Crystal & Space group & Case & Functional & Remark & Result \\
\hline
Mn₂Fe(CN)₆ (manganese(II) ferrocyanide) & P3̄1m & (112̄0) slab, terminated by N (out of C₂N), with a half layer of C, 2 N, 2 C (out of C₂N) and Mn₂Fe beneath, from the bulk band edges & DFT-r2SCAN & - & surface electron affinity 4.97 eV \\
BaIrSbO₆(101̄0) surface & P312 & BaO₂-terminated, with Ir beneath, from the bulk band edges & DFT-HSE06 & - & surface electron affinity 2.81 eV \\
NbAsO₅ (niobyl arsenate) & P4/n & (100) slab, d_slab = 13.2 Å & HSE12+SOC & - & surface electron affinity 4.76 eV \\
Al₂Ge₂O₇(001) surface & C2/c & d_slab = 13.7 Å & DFT-r2SCAN & - & surface electron affinity 4.09 eV \\
CaWO4 & I41/a & (112) surface, ending in O over O, from the bulk band edges & DFT-HSE06 & - & surface electron affinity 2.97 eV \\
CaCdPH(112̄0) surface & P6₃mc & d_slab = 6.3 Å & DFT-PBEsol & - & surface electron affinity 3.31 eV \\
BeZnTe₂ & - & (010)-oriented slab, approximately 8 Å in thickness, {11-20}-oriented in the parent hexagonal frame, selenium in place of the outermost tellurium & DFT-HSE06 & - & electron affinity 2.88 eV \\
Pb₇SnTe₈(311) surface & Fm3̄m & terminated by 2 Pb (out of Pb₃Sn), with a half layer of Te, a half layer of Pb and 4 Te beneath, from the bulk band edges & r²SCAN+rVV10 & - & surface electron affinity 3.40 eV \\
beta-dimagnesium silicate(001) surface & - & terminated by a half layer of Mg₂O₈, with Mg beneath, from the bulk band edges & DFT-r2SCAN & - & surface electron affinity 1.58 eV \\
6H-Ba₃NiRu₂O₉(0001) surface & - & terminated by a half layer of Ni, with BaO₃ beneath, from the bulk band edges & r²SCAN+U & - & surface electron affinity 3.30 eV \\
HfVO₄(010) surface & P2/c & d_slab = 15.3 Å & DFT-HSE06 & - & surface electron affinity 4.91 eV \\
CaMg₅Se₆(101̄) surface & C2/m & Se-terminated, with CaMg₅Se₄ beneath, from the bulk band edges & DFT-r2SCAN & - & surface electron affinity 2.35 eV \\
CrO₂F₂ (chromium difluoride dioxide) & P2₁/c & (001) slab, F-terminated, with O beneath, from the bulk band edges & DFT-HSE06 & - & surface electron affinity 6.03 eV \\
ordered CuGa₀.₅Al₀.₅Se₂(101) surface & I4̄ & Se-terminated, with Al, Se and Ga beneath, from the bulk band edges & DFT-r2SCAN & - & surface electron affinity 4.30 eV \\
HfZrS2Se2 & C2/m & sheet, 5 layers & rev-vdW-DF2 & - & surface electron affinity 5.40 eV \\
C24H28B2CaN16O2 & P-1 & (1-11) surface, ending in H (out of CH2) over CN (out of C2H2N), H, C2H2N, CH2 (out of C2H2N), H, C2N, H, CH (out of CH2) and HO, from the bulk band edges & DFT-HSE06 & - & surface electron affinity 1.59 eV \\
Sb₂Te₃ (antimony tritelluride) & P3̄m1 & (0001) slab, Te-terminated, with Sb beneath, from the bulk band edges & r²SCAN+rVV10 & - & surface electron affinity 4.31 eV \\
K₂PdCl₄ (potassium palladium(II) chloride) & P4/mmm & (110) slab, terminated by a half layer of K, with Cl beneath, from the bulk band edges & DFT-HSE06 & - & surface electron affinity 2.69 eV \\
C₄H₁₄MnN₈O₆(121) surface & P1̄ & O-terminated, with H beneath, from the bulk band edges & r²SCAN+rVV10 & - & surface electron affinity 4.82 eV \\
Cs2CrF6 & Fm-3m & (110) surface, 9.4 Å film & r²SCAN+rVV10 & - & surface electron affinity 6.12 eV \\
Ga₃NAsSb(100) surface & Imm2 & d_slab = 5.6 Å & r²SCAN+SOC & - & surface electron affinity 4.66 eV \\
KRhSe₂(101̄0) surface & P3̄m1 & d_slab = 9.9 Å & HISS+SOC & - & surface electron affinity 3.34 eV \\
Y₃Si₂O₈Cl(110) surface & Pnma & terminated by 2 O (out of O₃Cl), with OCl (out of O₃Cl) and O beneath, from the bulk band edges & DFT-HSE06 & - & surface electron affinity 2.20 eV \\
CdBeTe₂(101) surface & I4̄2d & terminated by a half layer of Te, with Cd beneath, from the bulk band edges & r²SCAN+rVV10 & - & surface electron affinity 2.75 eV \\
ordered Mg₀.₂₅Hg₀.₇₅Te(010) surface & Pmn2₁ & Hg₂Te₂-terminated, with MgHgTe₂ beneath, from the bulk band edges & r²SCAN+rVV10 & - & surface electron affinity 4.92 eV \\
Ba₂LaBiO₆(001) surface & C2/m & terminated by a half layer of La, with O beneath, from the bulk band edges & DFT-r2SCAN & - & surface electron affinity 0.95 eV \\
Ag₂GaBSe₄(101) surface & I4̄ & Ag-terminated, with Se beneath, from the bulk band edges & DFT-HSE06 & - & surface electron affinity 3.76 eV \\
KBiO2 & C2/c & (100) surface, 6.4 Å film & DFT-r2SCAN & - & surface electron affinity 2.47 eV \\
K₆CoS₄(101̄0) surface & P6₃mc & K-terminated, with 2 K beneath, from the bulk band edges & DFT-HSE06 & - & surface electron affinity 0.23 eV \\
Cs₂IrFCl₅(100) surface & I4mm & d_slab = 14.2 Å & DFT-r2SCAN & doubtful: the smearing may have much effect on the result & surface electron affinity 5.99 eV \\
PbZrO₄(001) surface & I4₁/a & terminated by 2 O, with PbZr beneath, from the bulk band edges & DFT-HSE06 & - & surface electron affinity 5.07 eV \\